C₂GaTi₄ (Cmcm); r²SCAN; shear modulus G: 121 GPa; Young modulus: 296 GPa
amorphous Hf0.8Sc0.2O1.9 on monolayer WSe2; r2SCAN with hybrid band edges (remark: a learned potential made the glass; this method failed its lab check); conduction band discontinuity (Hf₀.₈Sc₀.₂O₁.₉ relative to WSe₂): 1.656 eV; valence band discontinuity (hole barrier): 2.814 eV